Computed values

We ran r²SCAN+rVV10 on the (100) Te2SO7 surface (Pmn2_1, orthorhombic) (terminated by O over Te) and found that its empty surface states below conduction bottom is 0.53 eV and its tensile surface stress averaged over directions is 0.5 N/m. We ran LDA on LaAg2InO4 (P-3m1, trigonal) and found that its lowest optical phonon at the zone centre (negative if imaginary) is 26.98 cm⁻¹.